First-principles data

[DFT (r2SCAN)] Li2MgNb4O8 (space group R-3m): atomic volume = 10.7 Å³ per atom
[r2SCAN+rVV10] Cs3HF2 (space group I4/mmm): EFG tensor eigenvalue Vzz for H = -0.01 ×10²¹ V/m², hydrogen electric field gradient (EFG) asymmetry parameter = 0.00, magnitude of e²qQ/h at the H site = 0.0007 MHz, highest H NQR frequency = 0.0005 MHz, EFG tensor eigenvalue Vzz for F = -0.152 ×10²¹ V/m², fluorine electric field gradient (EFG) asymmetry parameter = 0.00
[DFT (r2SCAN)] CrMnIrSi (space group F-43m): unscreened free-electron (Drude) plasma energy = 1.69 eV, lowest plasmon energy = 20.15 eV, solar-weighted absorptance of an optically thick sample = 50 %, visible transmittance T_vis at a film thickness of 10 nm = 21 %, ⟨ε2^inter⟩ (800–2500 nm) = 16
[r2SCAN+DMFT at 600 K with a fixed double counting] MnP-type FeP, double counting: fixed, kelvin: 600: proportion of states on the magnetic ions at the poorer edge of the DMFT band gap, defined as 0 if the gap is absent or set by a broad band = 0.00 %
[DFT (r2SCAN)] La4CoInTe (space group Cmcm): average QTAIM charge of La = 1.18 e, average QTAIM charge of Co = -1.38 e, average QTAIM charge of In = -1.86 e, average QTAIM charge of Te = -1.49 e
[r2SCAN with spin–orbit coupling] ordered MgSe0.2S0.8 (space group I4/mmm), conduction electrons: max. power factor/τ (T = 300 K) = 7.2 ×10¹⁰ W/(m K² s), max. power factor/τ (T = 900 K) = 35 ×10¹⁰ W/(m K² s)
[r2SCAN+rVV10] Ta3TeBr4Cl3 (space group P3m1): EFG tensor eigenvalue Vzz for Cl = -5.98 ×10²¹ V/m², chlorine electric field gradient (EFG) asymmetry parameter = 0.29, magnitude of e²qQ/h at the Cl site = 11.8 MHz, highest Cl NQR frequency = 5.99 MHz
[r2SCAN+rVV10 with HSE06 band edges] AgGaTeSe (space group Cc), gallium-on-silver antisite defect (Ga_Ag), in the growth environment that most promotes this defect (remark: further charges may be stable): E_form at the VBM (q = +2) = 0.03 eV, E_form at the VBM (q = +1) = 0.79 eV, E_form at the VBM (q = 0) = 1.47 eV